Simulation summary

[HSE06@PBE] PtS (space group P42/mmc), -1.5% biaxial strain in the (001) plane: calculated smallest direct gap = 1.518 eV; vs experiment: PtS (tetragonal, B17, P42/mmc): band gap = 0.64 eV (polycrystal, thermal gap, p-type)